Calculated properties

| Crystal | Space group | Case | Theory | Remark | Result | measured |
|---|---|---|---|---|---|---|
| La2Hf2O7 | P21 | - | DFT (r2SCAN) | - | average Bader charge of La 2.18 e; average Bader charge of Hf 2.67 e; average Bader charge of O -1.39 e | - |
| barium strontium bismuth oxide (BaSrBiO4) | I4mm, no. 107 | - | DFT (r2SCAN) | - | L* (CIELAB colour) 36; a* value -2; b* (CIELAB color) -15; chroma C* 15 | - |
| Sc-Zr-Pt compound Sc5ZrPt6 | Immm, no. 71 | - | DFT (r2SCAN) | - | reflectance at 450 nm 14 %; reflectance at 550 nm 54 %; reflectance at 633 nm 60 %; reflectance at 650 nm 61 % | - |
| C16H16CuO4 | P-1, no. 2 | - | hybrid DFT (HSE06) | - | maximum absolute site-projected moment within Cu spheres 0.71 Bohr magnetons | - |
| strontium silver antimonide (Sr3Ag4Sb4) | Immm, no. 71 | - | r2SCAN+rVV10 | - | mean atomic volume 25.9 Å3/atom | - |
| LaNi2GeP | P4/nmm, no. 129 | - | DFT (r2SCAN) | - | ρλ along the worst axis 20.2 ×10⁻¹⁶ Ω m² | - |
| lithium thallium aluminum selenide (Li2TlAlSe4) | I-4, no. 82 | - | r2SCAN+rVV10 shifted to the HSE06 gap | - | static refractive index n(0) 2.45; optical dielectric constant 5.98; real part of the complex refractive index at 589 nm 2.74; double refraction at long wavelengths 0.013; birefringence value (Δn) at λ = 589 nm 0.024; energy at which direct absorption first reaches 1 per micrometre 2.45 eV | - |
| TiW3(PO4)6 | P1, no. 1 | - | r2SCAN+U | - | density of states effective mass for electrons 4.6 m_0; effective density of states at the conduction band edge at 300 K 2.5e+20 per cm³; spacing of the two lowest conduction bands in the spin channel of the CBM 0.05 eV; valence-band density-of-states effective mass 17 m_0; N_v at 300 K 1.7e+21 per cm³; VB1–VB2 splitting in the spin channel of the VBM 0.03 eV | - |
| Cs4PoSe | P4/mmm, no. 123 | - | hybrid DFT (HSE06) | - | theoretical band gap 2.32 eV | - |
| antifluorite Be2Si | - | - | DFT (r2SCAN) | - | shear modulus 58 GPa; tensile modulus 147 GPa | - |
| gillespite-type SrCrSi4O10 | - | - | r2SCAN+U and HSE06 | - | strongest infrared line wavenumber 1005 1/cm; intensity of the strongest infrared line 2425 km/mol; sum of IR intensities 12143 km/mol; largest ω_LO among the polar modes 1286 1/cm | - |
| CePt5 | P6/mmm | - | DFT (r2SCAN) | - | imaginary dielectric function ε_2 (interband only) at 3 eV 14; imaginary dielectric function ε_2 (interband only) at 5 eV 7.8 | - |
| P63/mcm Y5Si3(0001) on Pnma GeS(100) | - | - | r2SCAN+rVV10 | - | smallest cross-interface atomic separation 2.33 Å; interfacial dipole energy -2.05 eV | - |
| Zr-Ti-Pt compound ZrTiPt6 | P6_3/mmc, no. 194 | - | DFT (r2SCAN) | - | electric field gradient (EFG) V_zz at zirconium nuclei -2.55 ×10²¹ V/m²; asymmetry parameter η of the Zr EFG tensor 0.00; Zr NQCC (absolute value) 10.8 MHz; highest zero-field quadrupole resonance frequency of the Zr nuclei 3.25 MHz; electric field gradient (EFG) V_zz at titanium nuclei -0.02 ×10²¹ V/m² | - |
| C10H11AuIN3 | P-1 | - | r2SCAN+rVV10 | - | hole mass along the a-axis 0.29 m_0; hole effective mass at 17° from the b axis 18 m_0 | - |
| Eu-Mg-Pd compound EuMgPd | Pnma, no. 62 | - | DFT (PBEsol) | - | electrical resistivity at 300 K 17.0 μΩ cm | - |
| thallous thiocarbonate | C2/c, no. 15 | - | r2SCAN+rVV10 | - | E_above_hull 90 meV/atom; cohesive energy (E_coh) 3.74 eV per atom; mass density 6.04 g/cm3; ΔH_f (incl. SOC) -0.085 eV per atom | Tl2CS3 (phase not stated): formation enthalpy -87.9 kJ/mol (298 K) |
| manganese cobalt silicide (Mn3CoSi4) | R3, no. 146 | - | DFT (r2SCAN) | - | mean atomic volume 11.5 Å3/atom | - |
| Y(SeO3)F | P2_1/m, no. 11 | hole-type charge carriers | r2SCAN+SOC | - | Seebeck coefficient S at T = 300 K and doping concentration 1e+18 cm⁻³ 675 μV K⁻¹; Seebeck coefficient S at T = 300 K and doping concentration 1e+19 cm⁻³ 477 μV K⁻¹; Seebeck coefficient S at T = 300 K and doping concentration 1e+20 cm⁻³ 281 μV K⁻¹; Seebeck coefficient S at T = 300 K and doping concentration 1e+21 cm⁻³ 108 μV K⁻¹ | - |
| glassy hafnium zirconium oxynitride (Zr/(Hf+Zr) = 0.47, N/(N+O) = 0.13) | - | - | r2SCAN+rVV10 | a learned potential made the glass | harmonic c_V at 100 K 0.133 J/(g K); harmonic c_V at 150 K 0.202 J/(g K); harmonic c_V at 200 K 0.256 J/(g K); harmonic c_V at 250 K 0.297 J/(g K); harmonic c_V at 300 K 0.326 J/(g K); harmonic c_V at 400 K 0.363 J/(g K) | - |
| Zr2NiSiP | P6_3/mmc, no. 194 | - | DFT (r2SCAN) | - | average Bader charge of Zr 1.70 e; average Bader charge of Ni -1.07 e; average Bader charge of Si -0.60 e; average Bader charge of P -1.74 e | - |
| scandium iridium boride (Sc6Ir2B) | C2/m, no. 12 | - | DFT (r2SCAN) | - | mass density 6.25 g/cm3; signed distance to the hull of all other phases (positive above) 181 meV/atom; cohesive energy (E_coh) 5.55 eV per atom; N(E_F) 0.69 per eV per atom | - |
| Zr-Ti-Al compound ZrTiAl | P6_3/mmc, no. 194 | (11-24) face | r2SCAN+rVV10 | - | E_surf 2.18 J/m² | - |
| gallium aluminum antimonide (GaAlSb2) | P-4m2, no. 115 | hole-type charge carriers | HSE06+SOC | - | Seebeck coefficient S at T = 900 K and doping concentration 1e+18 cm⁻³ 519 μV K⁻¹; Seebeck coefficient S at T = 900 K and doping concentration 1e+19 cm⁻³ 374 μV K⁻¹; Seebeck coefficient S at T = 900 K and doping concentration 1e+20 cm⁻³ 193 μV K⁻¹; Seebeck coefficient S at T = 900 K and doping concentration 1e+21 cm⁻³ 78 μV K⁻¹ | - |